Simulation summary

Within r2SCAN meta-GGA, LiPdAl2 (Fm-3m) is found to have an averaged Li self-IFC of 71 N/m, an averaged Pd self-IFC of 111 N/m and an averaged Al self-IFC of 111 N/m.
rhombohedral PrZnPO was studied in r2SCAN meta-GGA, where its averaged Pr self-IFC equals 186 N/m, its averaged Zn self-IFC equals 86 N/m, its averaged P self-IFC equals 143 N/m and its averaged O self-IFC equals 140 N/m.
Cr1 Nb1 S5 (#11) was studied in r²SCAN+rVV10, where its averaged Cr self-IFC equals 153 N/m, its averaged Nb self-IFC equals 304 N/m and its averaged S self-IFC equals 157 N/m.
Within r2SCAN meta-GGA, δ-Y2S3 (P21/m) is found to have an averaged Y self-IFC of 131 N/m and an averaged S self-IFC of 110 N/m.
ordered Ba0.5Sr1.5Si (#26) was studied in r2SCAN meta-GGA, where its averaged Ba self-IFC equals 46 N/m, its averaged Sr self-IFC equals 56 N/m and its averaged Si self-IFC equals 58 N/m.
Within r2SCAN meta-GGA, lanarkite-type Pb2O(SeO4) is found to have an averaged Pb self-IFC of 109 N/m, an averaged Se self-IFC of 900 N/m and an averaged O self-IFC of 212 N/m.
Within r²SCAN+rVV10, Zn2SnSe4 (I-4) is found to have an averaged Zn self-IFC of 97 N/m, an averaged Sn self-IFC of 197 N/m and an averaged Se self-IFC of 125 N/m.
F6 Li2 V1 (#136) was studied in r²SCAN+U, where its averaged Li self-IFC equals 49 N/m, its averaged V self-IFC equals 561 N/m and its averaged F self-IFC equals 138 N/m.
Within r²SCAN+rVV10, Ag1 As1 Ge2 Se6 (#15) is found to have an averaged Ag self-IFC of 64 N/m, an averaged Ge self-IFC of 182 N/m, an averaged As self-IFC of 114 N/m and an averaged Se self-IFC of 111 N/m.
Nb1 O8 V3 (#8) was studied in r²SCAN+U, where its averaged Nb self-IFC equals 548 N/m, its averaged V self-IFC equals 373 N/m and its averaged O self-IFC equals 226 N/m.
Within r2SCAN meta-GGA, KBe2B3O7 (C2/c) is found to have an averaged K self-IFC of 46 N/m, an averaged Be self-IFC of 269 N/m, an averaged B self-IFC of 669 N/m and an averaged O self-IFC of 417 N/m.
LaCo2Ge2 (I4/mmm) was studied in r2SCAN meta-GGA, where its averaged La self-IFC equals 101 N/m, its averaged Co self-IFC equals 138 N/m and its averaged Ge self-IFC equals 155 N/m.
Li6Pb2O7 (P-1) was studied in r2SCAN meta-GGA, where its averaged Li self-IFC equals 68 N/m, its averaged Pb self-IFC equals 358 N/m and its averaged O self-IFC equals 151 N/m.
Within r²SCAN+U, Ca2 O6 Sc1 W1 (#14) is found to have an averaged Ca self-IFC of 118 N/m, an averaged Sc self-IFC of 262 N/m, an averaged W self-IFC of 551 N/m and an averaged O self-IFC of 191 N/m.
Cd2 S1 Se2 Zn1 (#36) was studied in r²SCAN+rVV10, where its averaged Cd self-IFC equals 92 N/m, its averaged Zn self-IFC equals 103 N/m, its averaged Se self-IFC equals 126 N/m and its averaged S self-IFC equals 138 N/m.
alpha-quartz-type beryllium fluoride was studied in r2SCAN meta-GGA, where its averaged Be self-IFC equals 300 N/m and its averaged F self-IFC equals 190 N/m.
Within r2SCAN meta-GGA, CuSO4 (copper(II) sulfate) (#62) is found to have an averaged Cu self-IFC of 186 N/m, an averaged S self-IFC of 1180 N/m and an averaged O self-IFC of 365 N/m.
Within r2SCAN meta-GGA, K1 Li1 Se1 (#129) is found to have an averaged K self-IFC of 33 N/m, an averaged Li self-IFC of 40 N/m and an averaged Se self-IFC of 63 N/m.
Ba3 Ga2 N4 (#52) was studied in r2SCAN meta-GGA, where its averaged Ba self-IFC equals 90 N/m, its averaged Ga self-IFC equals 245 N/m and its averaged N self-IFC equals 149 N/m.
Zn3InAlO6 (R3m) was studied in r2SCAN meta-GGA, where its averaged Zn self-IFC equals 178 N/m, its averaged In self-IFC equals 284 N/m, its averaged Al self-IFC equals 319 N/m and its averaged O self-IFC equals 218 N/m.
Within r²SCAN+U, O5 P1 W1 (#19) is found to have an averaged W self-IFC of 633 N/m, an averaged P self-IFC of 996 N/m and an averaged O self-IFC of 351 N/m.
Within r2SCAN meta-GGA, F1 O12 Se4 Y3 (#173) is found to have an averaged Y self-IFC of 222 N/m, an averaged Se self-IFC of 569 N/m, an averaged O self-IFC of 230 N/m and an averaged F self-IFC of 108 N/m.
H-lanthanum borate (#11) was studied in r2SCAN meta-GGA, where its averaged La self-IFC equals 182 N/m, its averaged B self-IFC equals 630 N/m and its averaged O self-IFC equals 299 N/m.
Within r²SCAN+rVV10, WSeS (tungsten sulfoselenide) (#187) is found to have an averaged W self-IFC of 407 N/m, an averaged Se self-IFC of 216 N/m and an averaged S self-IFC of 215 N/m.
Within r2SCAN meta-GGA, SrCaFe2As2F2 (P4mm) is found to have an averaged Sr self-IFC of 105 N/m, an averaged Ca self-IFC of 84 N/m, an averaged Fe self-IFC of 133 N/m, an averaged As self-IFC of 139 N/m and an averaged F self-IFC of 79 N/m.
Al7 Cu16 Er6 (#225) was studied in r2SCAN meta-GGA, where its averaged Er self-IFC equals 118 N/m, its averaged Cu self-IFC equals 90 N/m and its averaged Al self-IFC equals 128 N/m.
Zn3CrN4 (Pmn21) was studied in r2SCAN meta-GGA, where its averaged Zn self-IFC equals 146 N/m, its averaged Cr self-IFC equals 659 N/m and its averaged N self-IFC equals 268 N/m.
Ba2 Mn1 Sc1 Te5 (#36) was studied in r²SCAN+rVV10, where its averaged Ba self-IFC equals 60 N/m, its averaged Mn self-IFC equals 102 N/m, its averaged Sc self-IFC equals 77 N/m and its averaged Te self-IFC equals 71 N/m.
Within r2SCAN meta-GGA, B2 Ca1 O6 Sr2 (#12) is found to have an averaged Sr self-IFC of 104 N/m, an averaged Ca self-IFC of 180 N/m, an averaged B self-IFC of 610 N/m and an averaged O self-IFC of 292 N/m.
Al(OH)2At·2H2O (#15) was studied in r²SCAN+rVV10, where its averaged Al self-IFC equals 364 N/m, its averaged O self-IFC equals 530 N/m, its averaged H self-IFC equals 263 N/m and its averaged At self-IFC equals 34 N/m.
Within r2SCAN meta-GGA, Ca1 O6 Si1 Te1 (#149) is found to have an averaged Ca self-IFC of 115 N/m, an averaged Si self-IFC of 464 N/m, an averaged Te self-IFC of 832 N/m and an averaged O self-IFC of 284 N/m.
r-TiAl2 was studied in r2SCAN meta-GGA, where its averaged Ti self-IFC equals 168 N/m and its averaged Al self-IFC equals 132 N/m.